crystal & space group & functional & number of electrons in occupied 4p states per Rb atom & band center ε_4p − E$_{VBM}$ of occupied Rb states [eV] & number of electrons in occupied 5d states per W atom & band center ε_5d − E$_{VBM}$ of occupied W states [eV] & number of electrons in occupied 4p states per Br atom & band center ε_4p − E$_{VBM}$ of occupied Br states [eV] \\
\hline
monoclinic Rb₂WBr₄F₂ & C2/m & r2SCAN+U+rVV10 & 6.0 & -10.12 & 3.7 & -3.62 & 5.5 & -2.36 \\